{"formula": "BiMnInO5", "sg": "Pbam", "xc": "Boltzmann equation in r2SCAN+U", "wave-like tunneling fraction of the lattice thermal conductivity at 300 K from the Boltzmann transport equation with r2SCAN+U [%]": 11.44, "mean fractional phonon linewidth ⟨Γ/ω⟩ at T = 300 K from r²SCAN+U [%]": 2.1}